DFT results

r2SCAN run on GaLaO₆Y₂ (Cc) finished: ΔEf = -3.4 eV per atom
HSE06 run on RaBa3Nb2O9 (P63/m) finished: theoretical band-gap energy = 5.1 eV
r2SCAN run on HoMn₂Si₂ (I4/mmm) (remark: 4f moments left out) finished: net spin moment = 0.0 Bohr magnetons per atom; vs expt.: saturation moment per atom = 1.33 μB (ThCr2Si2 type, powder, 4.2 K, at 20 kOe, Faraday method)
PBEsol run on AsBaFe₂P (I4mm), (100) slab, thickness t = 7.7 Å (remark: doubtful) finished: surface energy γ = 1.6 J/m^2
r2SCAN+U run on Na5Co7F24 (P-1) finished: density = 3.61 g/cm³, energy above the convex hull of competing phases = 37 meV per atom
VASP (PBEsol with hybrid band edges) run on crystal of CuBr with lithium doping of 10^19.4 per cm³, thermally annealed at 200 °C following 212 °C growth at anion share 1 under hydrogen at 10^−3 bar (remark: hydrogen from H2 or its compound with the anion, whichever gives it the lower chemical potential) finished: log10 p (cm^-3) = 15.60, log10 of the compensating charge concentration in cm⁻³ = 19.36, solute supersaturation Δμ = -0.248 eV
rev-vdW-DF2 run on ordered Ta₀.₅Nb₀.₅S₃ (Pm) finished: density = 5.36 g/cm³, energy above the convex hull of competing phases = 36 meV per atom, DOS(EF) = 0.26 per eV per atom
r2SCAN run on ordered MnSe₀.₅S₀.₅ (R3̄m) finished: net spin moment = 0.0 Bohr magnetons per atom
PBEsol run on ordered Cd₀.₅Hg₀.₅S (P3m1), under 2 GPa pressure (remark: doubtful) finished: average lattice thermal conductivity at room temperature = 1.319 W m⁻¹ K⁻¹, κL perpendicular to c at room temperature = 1.475 W m⁻¹ K⁻¹, c-axis phonon thermal conductivity κph at room temperature = 1.006 W m⁻¹ K⁻¹, lattice thermal conductivity (κxx + κyy + κzz)/3 at room temperature with one isotope per element = 1.331 W m⁻¹ K⁻¹
r2SCAN+U run on Bi2MnO6 (P312), neutral O vacancy, O-rich finished: energy of formation = 1.8 eV
PBEsol run on AlMg₂Si₃ (P4/mmm), wavelength: 250, thickness: 10 finished: minimum principal-axis plasma energy ħω_p,min = 7.19 eV, reflectance R at λ = 250 nm = 86 %, Q_LSP (−ε′/ε″) at 250 nm = 3.58, lightness L* = 89, red–green coordinate a* = -2, b* = -4
r2SCAN run on CsNa5O3 (Cmc21) finished: density = 3.41 g/cm³, cohesive energy per atom = 2.86 eV per atom